First-principles data

Sr3Ga3Ge2TaO14 in P321 by DD-RSH-CAM with spin-orbit coupling -> offset of the lowest direct gap above the band gap calculated with DD-RSH-CAM 0.08 eV
LaF3 in P-3m1 by DD-RSH-CAM with spin-orbit coupling -> offset of the lowest direct gap above the band gap calculated with DD-RSH-CAM 0.04 eV
thortveitite-type Ca2As2O7 in C2/m by DD-RSH-CAM with spin-orbit coupling -> offset of the lowest direct gap above the band gap calculated with DD-RSH-CAM 0.00 eV